Crystal	Space group	Method	Magnetization M [μB per atom]
HfTa4C5 (tetratantalum hafnium pentacarbide)	I4/m	r2SCAN	0.00